DFT results

manganese gallium sulfide (MnGa$_{2}$S$_{4}$) (P$\bar{4}$2m, tetragonal)
functional: DFT (r2SCAN)
remark: without LO-TO splitting
highest Γ-point phonon frequency: 347 1/cm

SnPS3 (R-3)
functional: LAK
remark: doubtful: it includes the strain energy of another functional's geometry
formation energy per atom: -0.39 eV atom⁻¹

C$_{9}$H$_{13}$ClCuN$_{2}$O$_{3}$ (P2$_{1}$, monoclinic)
functional: r2SCAN+rVV10
effective density of states in the valence band at 300 K: 7.1e+20 per cm³
spacing between the uppermost valence band and the next one of like spin: 0.00 eV
energy separation between the spin-up and spin-down valence-band maxima: 0.26 eV

Mg3RhPt2 (P-3m1)
functional: DFT (r2SCAN)
bare intraband plasma frequency ħω_p: 5.60 eV
smallest eigenvalue of the unscreened plasma frequency tensor: 5.49 eV
lowest plasmon excitation energy: 15.74 eV
−ε′/ε″ (633 nm): 0.62
solar absorptance α$_{s}$ (opaque): 33 %
luminous transmittance of a 10 nm thick film: 27 %

α-Al$_{2}$O$_{3}$, C$_\text{Al}$–Mg$_\text{Al}$ pair
functional: hybrid DFT (HSE06)
remark: shallow levels aren't counted
maximum stable defect charge q: 3 e

orthorhombic CaBr$_{2}$(010)/orthorhombic perovskite YScO$_{3}$(100) heterojunction
functional: r2SCAN+rVV10 with HSE06 band edges
valence-band edge of CaBr$_{2}$ above that of YScO$_{3}$: 0.403 eV
conduction-band edge of CaBr$_{2}$ above that of YScO$_{3}$: -0.0152 eV

amorphous Ti$_{0.61}$Nb$_{0.39}$O$_{2.2}$
functional: r2SCAN+rVV10
remark: a learned potential made the glass; this method failed its lab check; its conductivities tend to be low
100 K thermal conductivity by the Allen-Feldman (AF) method: 0.468 W/mK
150 K thermal conductivity by the Allen-Feldman (AF) method: 0.668 W/mK
200 K thermal conductivity by the Allen-Feldman (AF) method: 0.812 W/mK
250 K thermal conductivity by the Allen-Feldman (AF) method: 0.916 W/mK
400 K thermal conductivity by the Allen-Feldman (AF) method: 1.09 W/mK
500 K thermal conductivity by the Allen-Feldman (AF) method: 1.14 W/mK

C14H9BrOS (P21)
functional: r2SCAN+rVV10
formation energy per atom: -0.02 eV atom⁻¹